Li2Ge2O5 in Ccc2
functional: HSE06
theoretical smallest direct gap: 5.48 eV
theoretical band gap with SOC: 5.33 eV

BaMg2Sb2(10-11) on an AlTaO4(010) substrate
functional: r2SCAN+rVV10
work of interfacial separation: 0.99 J/m²
shortest nearest-neighbor distance across the interface: 1.96 angstrom
interfacial dipole: -0.22 eV

Mo2V6Nb in C2/m
functional: r2SCAN
orbital-resolved DOS at EF for Nb 4d (eV⁻¹ per Nb atom): 0.67
orbital-resolved DOS at EF for V 3d (eV⁻¹ per V atom): 1.30
orbital-resolved DOS at EF for Mo 4d (eV⁻¹ per Mo atom): 0.46

VYB4 in Pbam
functional: PBEsol
plasma frequency along the a axis: 1.4 eV
plasma frequency along the b axis: 1.6 eV
c-axis plasma frequency: 2.2 eV

Sr3Te4O11 in P-1
functional: r2SCAN
energy above the convex hull: 0.0 meV atom⁻¹
E_coh per atom: 4.50 eV/atom
ρ_calc: 5.22 g/cc
DFT+SOC formation energy: -1.951 eV/atom

delafossite AlAgO2 in R-3m, Cl-for-O substitution (Cl_O)
functional: HSE06
remark: further charges may be stable
(+/0) thermodynamic transition level above the valence band edge: 2.73 eV
donor ionization energy (+/0): 0.07 eV

Np3NaK4O8 in R-3m
functional: r2SCAN+U
electric field gradient Vzz at Na: 0.87 ×10²¹ V/m²
EFG asymmetry parameter η at the Na site: 0.00
magnitude of the Na quadrupole coupling constant: 2.20 MHz
highest Na NQR frequency: 1.10 MHz

AuYS2 in R-3m, Cr-for-Y substitution (Cr_Y), in the growth that favours it most
functional: r2SCAN+rVV10 with HSE06 band edges
formation energy with the Fermi level at midgap: 0.50 eV

rock-salt CaSe, conduction-band electrons
functional: HSE06 + spin-orbit coupling
maximum power factor divided by relaxation time at 300 K: 10 ×10¹⁰ W/(m K² s)
maximum power factor divided by relaxation time at 600 K: 28 ×10¹⁰ W/(m K² s)
maximum power factor divided by relaxation time at 900 K: 51 ×10¹⁰ W/(m K² s)

diaspore (AlO2H) in Pnma, at 600 K
functional: r2SCAN
κ-weighted median phonon group velocity for transport along the most conductive direction: 3.9 km/s
median lifetime of phonons carrying heat along the best-conducting direction: 1.4 ps

Ru2MgO5 in P-1
functional: r2SCAN
atomic volume: 10.8 Å3/atom

HfNiPtAl in F-43m
functional: r2SCAN
density of states at the Fermi energy: 0.58 per eV per atom

BeZnS2 in Pmn2_1
functional: r2SCAN
ρ_calc: 3.40 g/cc
signed distance to the hull of all other phases (positive above): 39 meV atom⁻¹
E_coh per atom: 3.86 eV/atom

Se4TeO in C2
functional: LDA
directionally averaged hole effective mass (harmonic mean): 0.427 m₀

GeS(100) on an InGaO3(0001) substrate
functional: r2SCAN+rVV10
work of interfacial separation: 0.28 J/m²
shortest nearest-neighbor distance across the interface: 2.42 angstrom
interfacial dipole: 0.50 eV

Y5RuAu2 in Pbam
functional: r2SCAN
imaginary part of the dielectric constant due to interband transitions at 0.5 eV: 82
imaginary part of the dielectric constant due to interband transitions at 0.75 eV: 43
imaginary part of the dielectric constant due to interband transitions at 1 eV: 28
imaginary part of the dielectric constant due to interband transitions at 1.25 eV: 25
imaginary part of the dielectric constant due to interband transitions at 1.5 eV: 20
imaginary part of the dielectric constant due to interband transitions at 2 eV: 15

AgC2N3 in P3_121
functional: r2SCAN+rVV10
F_vib including zero-point energy at 50 K: 109 meV atom⁻¹
F_vib including zero-point energy at 100 K: 105 meV atom⁻¹
F_vib including zero-point energy at 200 K: 90 meV atom⁻¹
F_vib including zero-point energy at 298 K: 68 meV atom⁻¹
F_vib including zero-point energy at 600 K: -31 meV atom⁻¹
F_vib including zero-point energy at 1000 K: -211 meV atom⁻¹

Ba2V5O8(PO4)4 in Cm
functional: r2SCAN+U
valence band edge splitting ΔEv between spin channels: 1.68 eV
CBM offset between the two spin channels: 0.07 eV

CsRbSrF4 in I4mm
functional: r2SCAN
c-axis hole mass mh,c: 42 m₀

ZnPd6Ti5 in Immm
functional: r2SCAN
orbital-resolved DOS at EF for Ti 3d (eV⁻¹ per Ti atom): 1.27
orbital-resolved DOS at EF for Pd 4d (eV⁻¹ per Pd atom): 0.30
orbital-resolved DOS at EF for Zn 3d (eV⁻¹ per Zn atom): 0.010

Pd2Hf2Ge in P4/mbm
functional: r2SCAN
electric field gradient Vzz at Hf: -21.1 ×10²¹ V/m²
EFG asymmetry parameter η at the Hf site: 0.98
magnitude of the Hf quadrupole coupling constant: 1717 MHz
highest Hf NQR frequency: 330 MHz
electric field gradient Vzz at Pd: -5.43 ×10²¹ V/m²
EFG asymmetry parameter η at the Pd site: 0.65

CdAuCsSe2 in Cmme, +1.5% biaxial strain in the (001) plane
functional: PBEsol
E(ε) − E(0): 0.951 meV atom⁻¹
mean in-plane stress σ∥ (positive = tensile): 0.329 GPa

Al6CuFe5 in Cmmm
functional: r2SCAN + spin-orbit coupling
μ₀M_spin: 0.23 T

MoSnGaO6 in P4_2nm
functional: r2SCAN+U
F_vib including zero-point energy at 50 K: 72 meV atom⁻¹
F_vib including zero-point energy at 100 K: 71 meV atom⁻¹
F_vib including zero-point energy at 200 K: 64 meV atom⁻¹
F_vib including zero-point energy at 298 K: 51 meV atom⁻¹
F_vib including zero-point energy at 600 K: -27 meV atom⁻¹
F_vib including zero-point energy at 1000 K: -184 meV atom⁻¹

Cu3TaTe4 in P-43m, holes
functional: r2SCAN + spin-orbit coupling
remark: The undoped crystal's own electrons and holes change the coefficient by 10 μV/K or more up to 10¹⁸ per cm³ at 900 K, and the second set's often at heavier doping and lower temperature too. Those values hang on the gap, and on giving electrons and holes the same relaxation time. r2SCAN usually makes a gap too narrow. HSE06 gives these bands a gap of 1.58 eV
largest ratio of power factor to scattering time at 300 K with a thermopower of at least 100 μV/K in magnitude: 5.5 ×10¹⁰ W/(m K² s)
largest ratio of power factor to scattering time at 600 K with a thermopower of at least 100 μV/K in magnitude: 22 ×10¹⁰ W/(m K² s)

UPbLi2Cl8 in P-1
functional: r2SCAN+U shifted to the HSE06 gap
direct-transition absorption onset at α = 1 × 10⁴ cm⁻¹: 3.85 eV
theoretical absorption edge offset above Eg: 0.72 eV
direct-transition absorption onset at α = 10 × 10⁴ cm⁻¹: 5.50 eV
direct absorption coefficient at 589 nm: 0.00 per μm
photovoltaic efficiency limit of a 0.5 μm film from direct optical transitions: 0.3 %

Cl5F in Cm
functional: r2SCAN+rVV10
effective mass of electrons: 7.80 m₀

ZrOTe in P4/nmm, temperature: 900, bands: hse06
functional: Boltzmann transport at a constant relaxation time (r2SCAN's bands fitted to HSE06's, with spin-orbit coupling)
Seebeck coefficient α (no doping, 900 K): 310 μV K⁻¹

wurtsalt ZrZnN2 in P3m1
functional: r2SCAN
highest electromechanical coupling k² in the thickness-shear mode: 8.4 %
highest transverse thin-film piezoelectric coefficient e31,f: 2.71 C/m2
energy-harvesting figure of merit FOM_max: 17.6 GPa

CaY2SnN in P4/mmm
functional: r2SCAN
plasma frequency: 3.29 eV
Fermi velocity vF (rms): 4.86 ×10⁵ m/s
figure of merit ρ0λ: 22.4 ×10⁻¹⁶ Ω m²
minimum plasma frequency: 3.28 eV
largest principal value of ωp: 3.31 eV
ρ0λ along the best axis: 21.9 ×10⁻¹⁶ Ω m²

BaAu2P4(011)/ZrSe2(0001) heterojunction
functional: r2SCAN+rVV10 with HSE06 band edges
valence band offset Ev(BaAu2P4) − Ev(ZrSe2): 0.440 eV
conduction band offset Ec(BaAu2P4) − Ec(ZrSe2): 0.361 eV

RbNaS in P4/nmm, (100) surface, 7.0 Å film
functional: SCAN
E_vac − E_VBM: 3.81 eV